Simulation summary

Compound	Symmetry	Functional	Result
tetragonal BaFe2As2	I4/mmm	DFT-r2SCAN	cell volume V 215.2 Å³; number of atoms in the cell 10; volume per atom 21.52 Å³
Sr2ScTaO6	P4/mmm	MACE-MPA-0 (machine-learned potential)	unit cell volume (Z = 1) 137.2 Å³; volume per atom 13.72 Å³
Mg4VO5	Immm	DFT-r2SCAN	unit cell volume (20 atoms) 188.4 Å³
Gd2ZrO5	Cmcm	DFT-r2SCAN	unit cell volume (Z = 4) 517.4 Å³
hexagonal ErPdPb	P-62m	DFT-r2SCAN	unit cell volume (9 atoms) 198.7 Å³
cubic PbS	Pm-3m	DFT-r2SCAN	cell volume V (2 atoms) 48.12 Å³
tetragonal Sc2PdAu3	P4mm	DFT-r2SCAN	unit cell volume (Z = 1) 107.7 Å³
tetragonal Hg2SeS	P-4m2	RPBE+D3	volume of the conventional unit cell 112.7 Å³; number of formula units Z 1; volume per atom 28.18 Å³